Calculated properties

rMS-RPBEl predicts that a (010)-oriented surface of Zr₂AlSi₂ in C2/c, monoclinic (5.2 Å thin film) (remark: doubtful: it includes the strain energy of another functional's geometry) has a surface energy γ of 1.70 J m-2.
r2SCAN+rVV10 predicts that a (100)-oriented surface of SbAsTe₃ in C2/m, monoclinic has a surface energy γ of 0.21 J m-2.
r2SCAN predicts that a (110)-oriented surface of CuNbF₆ in Fm3̄m, cubic (terminated by 2 F over CuNbF₂) has a surface energy γ of 0.21 J m-2.
r2SCAN gives a (110)-oriented surface of Co₂NiPt in Cmcm, orthorhombic a surface energy γ of 2.16 J m-2.